r²SCAN run on orthorhombic HoPS (Pnma) finished: elastic tensor component C44 = 47.3 GPa, elastic tensor component C55 = 48.0 GPa, elastic tensor component C66 = 51.2 GPa
WC run on AgCu2Zn4 (I4/mmm), on the lattice of MgCu2Zn4 finished: electronic density of states near the Fermi level (within about 0.2 eV) = 0.230 states/eV per atom